Calculations on LuYO₃ (Pnma) (+3% biaxial strain in the (001) plane) with r2SCAN yield a distance from Y to its farthest first-shell neighbor of 2.579 Å and a lattice strain perpendicular to the (001) planes of -2.445 %.